{"compound": "triclinic V2Mo4O17", "space_group": "P-1, triclinic", "method": "hybrid DFT (HSE06)", "computed lowest direct bandgap [eV]": 2.65}
{"compound": "tetragonal HfV2", "space_group": "I4/mmm, tetragonal", "measured": "HfV2 (C15 Laves (MgCu2 type), Fd-3m): band gap 0 eV (a metal, no gap)", "method": "r²SCAN+SOC", "computed bandgap energy [eV]": 0.00}
{"compound": "monoclinic Ta2Nb2C3", "space_group": "C2/m, monoclinic", "method": "DFT (r2SCAN)", "real part of the dielectric function at 633 nm": 5.8, "imaginary permittivity ε″ at 633 nm": 22}
{"compound": "hexagonal Zn3PdGa3Sn2", "space_group": "P-62m, hexagonal", "method": "PET-MAD-S 1.6 (machine-learned potential)", "remark": "doubtful: it relaxed to a cell whose proportions differ from the given one's by over 8%", "second-order elastic constant C11 [GPa]": 65.65, "second-order elastic constant C12 [GPa]": 78.73, "second-order elastic constant C13 [GPa]": 56.91, "second-order elastic constant C33 [GPa]": 61.88, "second-order elastic constant C44 [GPa]": 1.45}